First-principles data

Task: estimate the r²SCAN result for ScTi<sub>2</sub>TaN<sub>4</sub> (P2/m).
Answer: maximum ρλ over the transport axes 8.76 ×10⁻¹⁶ Ω m²